DFT results

crystal, space group, system, method, result
TiZn, Cmmm, -, PBEsol+DMFT, electronic heat capacity coefficient γ 1.038 mJ/(mol K²)
Au3In2 with Sn on 2 of 8 In sites, -, -, r²SCAN, volume change on forming from the elements 1.30 %; heat of formation -0.1948 eV/atom; energy above competing phases 0.0072 eV/atom
Sr-Mg-Pt compound Sr2MgPt2, Immm, -, r²SCAN, energy above hull 10 meV/atom; cohesive energy 4.16 eV/atom; states at Fermi level 0.44 per eV per atom; unenhanced Sommerfeld coefficient 5.15 mJ/(mol K²); density 7.94 g/cm³; formation energy with spin-orbit coupling -0.792 eV/atom
Co-Ni compound CoNi5, P2/m, (100)-plane biaxial strain: +0.5%, PBEsol+DMFT, electronic heat capacity coefficient γ 136.44 mJ/(mol K²)
Co-Cu compound CoCu, Pmma, -, PBEsol+DMFT, electronic heat capacity coefficient γ 37.52 mJ/(mol K²)
Y-Bi compound Y4Bi3, I-43d, -, r²SCAN+rVV10, energy above hull 37 meV/atom; cohesive energy 4.53 eV/atom; states at Fermi level 0.30 per eV per atom; unenhanced Sommerfeld coefficient 4.90 mJ/(mol K²); density 7.95 g/cm³; formation energy with spin-orbit coupling -0.933 eV/atom
Al-Pt-Ni-Zn compound AlPtNiZn, I-4m2, -, PBEsol+DMFT, electronic heat capacity coefficient γ 3.340 mJ/(mol K²)
Ti-Pd-In compound TiPd2In2, Pmmn, -, r²SCAN, energy above hull 43 meV/atom; cohesive energy 4.05 eV/atom; states at Fermi level 0.47 per eV per atom; unenhanced Sommerfeld coefficient 5.55 mJ/(mol K²); density 8.55 g/cm³
W2MoSi, P42/mmc, -, PBEsol+DMFT, electronic heat capacity coefficient γ 4.400 mJ/(mol K²)
titanium monotelluride (TiTe), Pnma, "double counting: fixed, bands: r2scan, kelvin: 600", r²SCAN+DMFT at 600 K with a fixed double counting, "magnetic ions' share of the states at the poorer edge of the gap by DMFT, taken as 0 if there is no gap or a wide band sets it 0.00 %; electronic heat capacity coefficient by DMFT 5.4 mJ/(mol K²)"
magnesium boron nitride (Mg3BN3), P4/mmm, -, PET-OMAD-S (machine-learned potential), lowest optical phonon at the zone centre (negative if imaginary) 162.8 cm⁻¹; mean linear thermal expansion coefficient at 300 K 8.496 10⁻⁶/K; thermal expansion coefficient across the c axis at 300 K 14.57 10⁻⁶/K; thermal expansion coefficient along the c axis at 300 K -3.659 10⁻⁶/K; mean Grüneisen parameter at 300 K 1.117; heat capacity at constant pressure at 300 K 125.09 J/(mol K)
Zr6RuSe2, P-62m, -, PBEsol+DMFT, electronic heat capacity coefficient γ 15.552 mJ/(mol K²)
Ba4SrPa3O12 (barium strontium protactinium oxide), Im-3m, -, r²SCAN, energy above hull 44 meV/atom; cohesive energy 6.62 eV/atom; states at Fermi level 0.66 per eV per atom; unenhanced Sommerfeld coefficient 31.2 mJ/(mol K²); density 7.00 g/cm³; formation energy with spin-orbit coupling -3.476 eV/atom
Nd-Ni-Al compound NdNiAl, P-62m, -, r²SCAN, energy above hull 7 meV/atom; states at Fermi level 0.71 per eV per atom; unenhanced Sommerfeld coefficient 5.04 mJ/(mol K²); density 6.61 g/cm³
SrCa2Cu, Cmcm, -, r²SCAN, energy above hull 61 meV/atom; cohesive energy 2.47 eV/atom; states at Fermi level 0.92 per eV per atom; unenhanced Sommerfeld coefficient 8.64 mJ/(mol K²); density 2.71 g/cm³
Mn5Co, Cmmm, -, PBEsol+DMFT, electronic heat capacity coefficient γ 45.714 mJ/(mol K²)
Ti-Au-Zn compound TiAu3Zn, C2/m, -, r²SCAN, energy above hull 78 meV/atom; cohesive energy 3.59 eV/atom; states at Fermi level 0.40 per eV per atom; unenhanced Sommerfeld coefficient 4.70 mJ/(mol K²); density 14.12 g/cm³; formation energy with spin-orbit coupling -0.329 eV/atom
Fe11Ge5 (iron germanide), P4/mmm, -, r²SCAN, energy above hull 113 meV/atom; cohesive energy 4.38 eV/atom; states at Fermi level 0.39 per eV per atom; unenhanced Sommerfeld coefficient 14.7 mJ/(mol K²); density 8.06 g/cm³
RhSi4As4, P1, -, r²SCAN, energy above hull 77 meV/atom; cohesive energy 4.17 eV/atom; states at Fermi level 0.32 per eV per atom; unenhanced Sommerfeld coefficient 6.84 mJ/(mol K²); density 4.95 g/cm³
Ni-Cu-In compound Ni5CuIn2, Pbam, -, r²SCAN, energy above hull 72 meV/atom; cohesive energy 4.03 eV/atom; states at Fermi level 0.63 per eV per atom; unenhanced Sommerfeld coefficient 11.84 mJ/(mol K²); density 9.54 g/cm³
V4SiTe8, F-43m, -, PBEsol+DMFT, electronic heat capacity coefficient γ 108.78 mJ/(mol K²)
Hf2FeAu, P4/mmm, -, r²SCAN, energy above hull 75 meV/atom; cohesive energy 5.54 eV/atom; states at Fermi level 0.60 per eV per atom; unenhanced Sommerfeld coefficient 5.64 mJ/(mol K²); density 14.28 g/cm³; formation energy with spin-orbit coupling -0.362 eV/atom
Nb-V-Mo compound NbVMo2, P4/mmm, -, r²SCAN, lowest optical phonon at the zone centre (negative if imaginary) 193.2 cm⁻¹; mean linear thermal expansion coefficient at 300 K 6.123 10⁻⁶/K; thermal expansion coefficient across the c axis at 300 K 6.043 10⁻⁶/K; thermal expansion coefficient along the c axis at 300 K 6.284 10⁻⁶/K; mean Grüneisen parameter at 300 K 1.680; heat capacity at constant pressure at 300 K 94.76 J/(mol K)
La2MgIrO6 (lanthanum magnesium iridium oxide), R-3, -, r²SCAN, energy above hull 7 meV/atom; cohesive energy 6.14 eV/atom; states at Fermi level 0.17 per eV per atom; unenhanced Sommerfeld coefficient 3.9 mJ/(mol K²); density 7.95 g/cm³; formation energy with spin-orbit coupling -2.784 eV/atom